Cs4Pb3PuBr12 (C2/m) / r2SCAN+U / per-atom electron population of the occupied Cs(5p) states: 6.0 / occupied Cs 5p band centre relative to EF: -10.55 eV / per-atom electron population of the occupied Pb(6s) states: 1.9 / occupied Pb 6s band centre relative to EF: -9.64 eV / per-atom electron population of the occupied Pb(6p) states: 1.2 / occupied Pb 6p band centre relative to EF: -5.88 eV
NaNb4(PO4)6 (R-3) / DFT-r2SCAN / per-atom electron population of the occupied Nb(4d) states: 2.6 / Nb 4d-band center vs. VBM (occupied states): -6.15 eV / per-atom electron population of the occupied P(3p) states: 1.0 / P 3p-band center vs. VBM (occupied states): -8.69 eV / per-atom electron population of the occupied O(2p) states: 4.9 / O 2p-band center vs. VBM (occupied states): -6.34 eV
Ca2Pd2Ga (Immm) / DFT-r2SCAN / per-atom electron population of the occupied Pd(4d) states: 9.5 / occupied Pd 4d band centre relative to EF: -3.23 eV / per-atom electron population of the occupied Ga(4s) states: 1.5 / occupied Ga 4s band centre relative to EF: -6.32 eV / per-atom electron population of the occupied Ga(4p) states: 2.6 / occupied Ga 4p band centre relative to EF: -2.49 eV
NiSbO4 (No. 109) / r2SCAN+U / per-atom electron population of the occupied O(2p) states: 5.0 / occupied O 2p band centre relative to EF: -3.58 eV
CuInSn (No. 216) / DFT-r2SCAN / per-atom electron population of the occupied Cu(3d) states: 9.7 / occupied Cu 3d band centre relative to EF: -3.67 eV / per-atom electron population of the occupied In(5s) states: 1.3 / occupied In 5s band centre relative to EF: -5.60 eV / per-atom electron population of the occupied In(5p) states: 2.0 / occupied In 5p band centre relative to EF: -3.97 eV
La2Ir (P42/mnm) / DFT-r2SCAN / per-atom electron population of the occupied La(5d) states: 2.0 / occupied La 5d band centre relative to EF: -2.19 eV / per-atom electron population of the occupied La(4f) states: 0.2 / occupied La 4f band centre relative to EF: -2.39 eV / per-atom electron population of the occupied Ir(5d) states: 8.0 / occupied Ir 5d band centre relative to EF: -2.91 eV
β-WCl6 / r2SCAN+rVV10 / per-atom electron population of the occupied W(5d) states: 4.2 / per-atom electron population of the occupied Cl(3p) states: 5.2 / Cl 3p-band center vs. VBM (occupied states): -1.84 eV
Mn8O10Cl3 (No. 1) / r2SCAN+U / per-atom electron population of the occupied Mn(3d) states: 4.9 / Mn 3d-band center vs. VBM (occupied states): -3.70 eV / per-atom electron population of the occupied O(2p) states: 5.1 / O 2p-band center vs. VBM (occupied states): -3.59 eV / per-atom electron population of the occupied Cl(3p) states: 5.6 / Cl 3p-band center vs. VBM (occupied states): -3.20 eV